Simulation summary

## Mn2Co3Zn [P-3m1]
r²SCAN results
remark: another spin order may be lower
net moment: 10.60 μB/formula unit

## Pt3In7 [Im-3m]
r²SCAN results
magnetic moment: 0.00 μB per formula unit

## TiO2 [P42/nmc]
r²SCAN results
total magnetic moment per formula unit: 0.00 μB

## L11 CoPt
PBEsol results
magnetic moment: 2.09 μB/formula unit

## BePo [F-43m]
HSE06+D3 results
magnetic moment per formula unit: 0.00 μB

## FeCo3Ge [Cmcm]
r²SCAN results
magnetic moment per formula unit: 7.58 μB

## Fe2Pt6Be [Fm-3m]
r²SCAN results
total magnetic moment per formula unit: 0.00 Bohr magnetons

## AgBiF4 [P4/mmm]
r2SCAN+rVV10 results
total magnetic moment: 0.00 μB per formula unit

## CuZn [P213]
r²SCAN results
magnetic moment: 0.00 μB/formula unit

## K2NaYF6 [P21/c]
r²SCAN results
magnetic moment: 0.00 μB/formula unit

## Tb2RuAl3 [R-3m]
PBE results
remark: 4f moments left out
magnetic moment: 0.00 μB per formula unit

## Cs2TiS3 [Cmcm]
r2SCAN+rVV10 results
net magnetic moment: 0.00 μB/formula unit

## Pd2Ni [I4/mmm]
PBEsol+SOC results
total spin moment: 1.50 μB/formula unit

## Pr2FeAlN4 [P21/m]
r²SCAN results
remark: 4f moments left out
magnetic moment: 0.00 μB per formula unit

## Ta2Mn3Al [R-3m]
r²SCAN results
total magnetic moment per formula unit: 0.00 μB

## ScAlO3 perovskite [Pnma]
r2SCANh results
magnetic moment: 0.00 μB per formula unit